Calculated properties

Calculations on B4PAsSb2 in I-42m with PET-OMat-S+D3(BJ) (machine-learned potential) (remark: doubtful) yield a κ_l,avg (300 K) of 157.4 W/(m·K), a lattice thermal conductivity perpendicular to the c axis at room temperature of 171.4 W/(m·K), a c-axis lattice thermal conductivity at room temperature of 129.3 W/(m·K) and a κ_l,avg (300 K, no isotope scattering) of 175.3 W/(m·K). Calculations on zinc blende ZnS in F-43m with DFT-PBEsol (remark: doubtful) yield a κ_l,avg (300 K) of 40.69 W/(m·K) and a κ_l,avg (300 K, no isotope scattering) of 47.51 W/(m·K). In the lab, it shows a thermal conductivity of 0.26 W/(cm K) (zincblende, 300 K). Calculations on GeS2-II with PET-OMat-S (machine-learned potential) yield a κ_l,avg (300 K) of 6.017 W/(m·K), a lattice thermal conductivity perpendicular to the c axis at room temperature of 5.603 W/(m·K), a c-axis lattice thermal conductivity at room temperature of 6.845 W/(m·K) and a κ_l,avg (300 K, no isotope scattering) of 6.151 W/(m·K). With PET-OMat-S (machine-learned potential), we obtain for rock salt CaO a κ_l,avg (300 K) of 20.85 W/(m·K) and a κ_l,avg (300 K, no isotope scattering) of 21.51 W/(m·K). Experiment gives CaO (Fm-3m) a thermal conductivity of 14 W/(m K) (ceramic, pore-free). With PET-MAD-S 1.6 (machine-learned potential), we obtain for ordered Sc0.5In0.5N in P-4m2 (under uniaxial strain of -1.2% in the [001] direction) a κ_l,avg (300 K) of 62.13 W/(m·K), a lattice thermal conductivity perpendicular to the c axis at room temperature of 70.43 W/(m·K), a c-axis lattice thermal conductivity at room temperature of 45.52 W/(m·K) and a κ_l,avg (300 K, no isotope scattering) of 62.47 W/(m·K). With DFT-PBEsol, we obtain for rock-salt MgS in Fm-3m a κ_l,avg (300 K) of 18.21 W/(m·K) and a κ_l,avg (300 K, no isotope scattering) of 19.17 W/(m·K). With PET-OMAD-S (machine-learned potential), we obtain for cubic SrF2 (pressure: 10 GPa) a κ_l,avg (300 K) of 21.47 W/(m·K) and a κ_l,avg (300 K, no isotope scattering) of 21.54 W/(m·K). When SrF2 (cubic, Fm-3m) at ambient pressure is measured, the thermal conductivity is 8.3 W/(m K) (single crystal, 300 K). Calculations on rorisite (CaFCl) in P4/nmm with PET-OMAD-S+D3(BJ) (machine-learned potential) yield a κ_l,avg (300 K) of 4.347 W/(m·K), a lattice thermal conductivity perpendicular to the c axis at room temperature of 5.119 W/(m·K), a c-axis lattice thermal conductivity at room temperature of 2.804 W/(m·K) and a κ_l,avg (300 K, no isotope scattering) of 4.415 W/(m·K). Calculations on ordered Ga0.5Al0.5Sb in P-4m2 with PET-OMat-S+D3(BJ) (machine-learned potential) yield a κ_l,avg (300 K) of 32.31 W/(m·K), a lattice thermal conductivity perpendicular to the c axis at room temperature of 32.92 W/(m·K), a c-axis lattice thermal conductivity at room temperature of 31.10 W/(m·K) and a κ_l,avg (300 K, no isotope scattering) of 32.99 W/(m·K). With PET-MAD-S 1.6 (machine-learned potential), we obtain for LiZnP in F-43m a κ_l,avg (300 K) of 9.489 W/(m·K) and a κ_l,avg (300 K, no isotope scattering) of 9.759 W/(m·K). Calculations on delafossite ScCuO2 in R-3m (+1% biaxial strain in the (10-10) plane) with PET-MAD-S 1.6 (machine-learned potential) yield a κ_l,avg (300 K) of 23.75 W/(m·K), a lattice thermal conductivity perpendicular to the c axis at room temperature of 18.08 W/(m·K), a c-axis lattice thermal conductivity at room temperature of 35.10 W/(m·K) and a κ_l,avg (300 K, no isotope scattering) of 24.23 W/(m·K). With PET-OMat-S (machine-learned potential), we obtain for LiBSiO4 in I-4 a κ_l,avg (300 K) of 20.99 W/(m·K), a lattice thermal conductivity perpendicular to the c axis at room temperature of 21.22 W/(m·K), a c-axis lattice thermal conductivity at room temperature of 20.54 W/(m·K) and a κ_l,avg (300 K, no isotope scattering) of 21.40 W/(m·K). With PET-MAD-S 1.6 (machine-learned potential), we obtain for rutile-type ZnF2 (pressure: 3 GPa) a κ_l,avg (300 K) of 5.864 W/(m·K), a lattice thermal conductivity perpendicular to the c axis at room temperature of 5.314 W/(m·K), a c-axis lattice thermal conductivity at room temperature of 6.963 W/(m·K) and a κ_l,avg (300 K, no isotope scattering) of 5.910 W/(m·K). With PET-MAD-S 1.6 (machine-learned potential), we obtain for zinc blende AlP (pressure: 1 GPa) a κ_l,avg (300 K) of 120.7 W/(m·K) and a κ_l,avg (300 K, no isotope scattering) of 120.7 W/(m·K). Experiment gives AlP (cubic, F-43m) at ambient pressure a thermal conductivity of 92 W/(m K). Calculations on Si-I (pressure: 4.5 GPa) with PET-MAD-S 1.6 (machine-learned potential) yield a κ_l,avg (300 K) of 169.5 W/(m·K) and a κ_l,avg (300 K, no isotope scattering) of 179.3 W/(m·K). As measured, Si (diamond cubic, Fd-3m) at ambient pressure has a thermal conductivity of 150 W/(m K) (300 K). With PET-OMAD-S (machine-learned potential), we obtain for w-AlN a κ_l,avg (300 K) of 277.4 W/(m·K), a lattice thermal conductivity perpendicular to the c axis at room temperature of 287.6 W/(m·K), a c-axis lattice thermal conductivity at room temperature of 256.9 W/(m·K) and a κ_l,avg (300 K, no isotope scattering) of 277.7 W/(m·K). As measured, it has a thermal conductivity of 2.85 W/(cm K) (wurtzite, 300 K, highest measured value), a thermal conductivity of 2.5 W/(cm K) (single crystal, 300 K, grown by sublimation) and a thermal conductivity of 250 W/(m K) (ceramic). Calculations on hexagonal La2O2S in P-3m1 (pressure: 8 GPa) with PET-OMat-S+D3(BJ) (machine-learned potential) yield a κ_l,avg (300 K) of 20.06 W/(m·K), a lattice thermal conductivity perpendicular to the c axis at room temperature of 21.47 W/(m·K), a c-axis lattice thermal conductivity at room temperature of 17.23 W/(m·K) and a κ_l,avg (300 K, no isotope scattering) of 20.09 W/(m·K). In the lab, La2O2S (hexagonal, P-3m1) at ambient pressure shows a thermal conductivity of 0.05 W/(cm K) (single crystal). Calculations on beta-cristobalite SiO2 in I-42d with DFT-PBEsol (remark: doubtful) yield a κ_l,avg (300 K) of 10.45 W/(m·K), a lattice thermal conductivity perpendicular to the c axis at room temperature of 10.83 W/(m·K), a c-axis lattice thermal conductivity at room temperature of 9.680 W/(m·K) and a κ_l,avg (300 K, no isotope scattering) of 10.46 W/(m·K). As measured, SiO2 (amorphous, fused quartz glass) has a thermal conductivity of 1.4 W/(m K). As measured, SiO2 (hexagonal) has a thermal conductivity of 13 W/(m K) (along c, 298 K). As measured, SiO2 (α-quartz, P3121) has a thermal conductivity of 7.5 W/(m K) (in the basal plane, 250 K). Calculations on BaMg2Sb2 in P-3m1 (at 3 GPa) with PET-OMat-S (machine-learned potential) yield a κ_l,avg (300 K) of 6.933 W/(m·K), a lattice thermal conductivity perpendicular to the c axis at room temperature of 6.779 W/(m·K), a c-axis lattice thermal conductivity at room temperature of 7.239 W/(m·K) and a κ_l,avg (300 K, no isotope scattering) of 7.056 W/(m·K). With PET-OMAD-S (machine-learned potential), we obtain for spinel ZnAl2S4 a κ_l,avg (300 K) of 12.34 W/(m·K) and a κ_l,avg (300 K, no isotope scattering) of 12.56 W/(m·K). Calculations on AlB3As4 in P-43m with DFT-PBEsol yield a κ_l,avg (300 K) of 102.8 W/(m·K) and a κ_l,avg (300 K, no isotope scattering) of 105.1 W/(m·K). With PET-MAD-S 1.6 (machine-learned potential), we obtain for the scandium indium nitride Sc2InN3 in Immm a κ_l,avg (300 K) of 14.70 W/(m·K) and a κ_l,avg (300 K, no isotope scattering) of 14.72 W/(m·K). With PET-OMAD-S (machine-learned potential), we obtain for GaInN2 in R3m a κ_l,avg (300 K) of 64.11 W/(m·K), a lattice thermal conductivity perpendicular to the c axis at room temperature of 67.77 W/(m·K), a c-axis lattice thermal conductivity at room temperature of 56.79 W/(m·K) and a κ_l,avg (300 K, no isotope scattering) of 66.96 W/(m·K). With PET-OMat-S (machine-learned potential), we obtain for MgCN2 in R-3m a κ_l,avg (300 K) of 16.39 W/(m·K), a lattice thermal conductivity perpendicular to the c axis at room temperature of 15.07 W/(m·K), a c-axis lattice thermal conductivity at room temperature of 19.01 W/(m·K) and a κ_l,avg (300 K, no isotope scattering) of 16.83 W/(m·K).